Calculated properties

Crystal, Symmetry, Method, Result
C₃₄H₂₆O₄, "P-1, #2", r²SCAN+rVV10, "number of 2p electrons per carbon atom in filled states 2.8; carbon 2p band centre (filled states only, valence band top at zero) -4.67 eV; number of 1s electrons per hydrogen atom in filled states 0.7; hydrogen 1s band centre (filled states only, valence band top at zero) -5.05 eV; number of 2p electrons per oxygen atom in filled states 4.5; oxygen 2p band centre (filled states only, valence band top at zero) -3.49 eV"
YAgAs₂, "I4/mmm, #139", r²SCAN, number of 4d electrons per yttrium atom in filled states 2.0; number of 4d electrons per silver atom in filled states 9.8; occupied Ag 4d band centre relative to EF -4.67 eV; number of 4s electrons per arsenic atom in filled states 1.6; occupied As 4s band centre relative to EF -10.68 eV; number of 4p electrons per arsenic atom in filled states 3.7
Ba3SrGe2O8, P-3m1, r²SCAN, "number of 5p electrons per barium atom in filled states 5.9; barium 5p band centre (filled states only, valence band top at zero) -10.59 eV; number of 4s electrons per germanium atom in filled states 0.5; germanium 4s band centre (filled states only, valence band top at zero) -5.62 eV; number of 4p electrons per germanium atom in filled states 1.0; germanium 4p band centre (filled states only, valence band top at zero) -2.89 eV"
Co, Im-3m, r²SCAN, number of 3d electrons per cobalt atom in filled states 7.7; occupied Co 3d band centre relative to EF -3.30 eV
Ba₂NiTaO₆, "Fm-3m, #225", r²SCAN+U, number of 5p electrons per barium atom in filled states 5.9; occupied Ba 5p band centre relative to EF -10.10 eV; number of 3d electrons per nickel atom in filled states 8.1; occupied Ni 3d band centre relative to EF -3.17 eV; number of 5d electrons per tantalum atom in filled states 2.5; occupied Ta 5d band centre relative to EF -3.43 eV
Sr₂Bi₂O₅, "P2₁/c, #14", r²SCAN, "number of 6s electrons per bismuth atom in filled states 1.6; bismuth 6s band centre (filled states only, valence band top at zero) -8.52 eV; number of 6p electrons per bismuth atom in filled states 1.6; bismuth 6p band centre (filled states only, valence band top at zero) -3.42 eV; number of 2p electrons per oxygen atom in filled states 5.1; oxygen 2p band centre (filled states only, valence band top at zero) -2.14 eV"
FrBi₄F₁₃, "I-4, #82", r²SCAN, "number of 6s electrons per bismuth atom in filled states 1.8; bismuth 6s band centre (filled states only, valence band top at zero) -6.80 eV; number of 6p electrons per bismuth atom in filled states 1.0; bismuth 6p band centre (filled states only, valence band top at zero) -3.35 eV; number of 2p electrons per fluorine atom in filled states 5.6; fluorine 2p band centre (filled states only, valence band top at zero) -2.15 eV"
CaAlSi, "P6₃/mmc, #194", r²SCAN, number of 3p electrons per aluminum atom in filled states 2.4; occupied Al 3p band centre relative to EF -3.60 eV; number of 3p electrons per silicon atom in filled states 3.6; occupied Si 3p band centre relative to EF -3.04 eV
YCo₂Al₃, "Cmcm, #63", r²SCAN, number of 4d electrons per yttrium atom in filled states 2.1; occupied Y 4d band centre relative to EF -2.19 eV; number of 3d electrons per cobalt atom in filled states 8.0; occupied Co 3d band centre relative to EF -1.65 eV; number of 3p electrons per aluminum atom in filled states 2.3; occupied Al 3p band centre relative to EF -3.24 eV
SrCaAgZn, "Amm2, #38", r²SCAN, number of 4d electrons per silver atom in filled states 9.9; occupied Ag 4d band centre relative to EF -5.15 eV; number of 3d electrons per zinc atom in filled states 10; occupied Zn 3d band centre relative to EF -7.42 eV
WPd6Al, P4/mmm, r²SCAN, number of 5d electrons per tungsten atom in filled states 4.7; occupied W 5d band centre relative to EF -3.58 eV; number of 4d electrons per palladium atom in filled states 9.2; occupied Pd 4d band centre relative to EF -3.67 eV; number of 3p electrons per aluminum atom in filled states 2.0; occupied Al 3p band centre relative to EF -4.23 eV
Cs2TlVSe4, I-42m, r²SCAN+rVV10, "number of 5p electrons per cesium atom in filled states 6.0; cesium 5p band centre (filled states only, valence band top at zero) -7.80 eV; number of 6s electrons per thallium atom in filled states 1.8; thallium 6s band centre (filled states only, valence band top at zero) -3.95 eV; number of 6p electrons per thallium atom in filled states 1.1; number of 3d electrons per vanadium atom in filled states 3.7"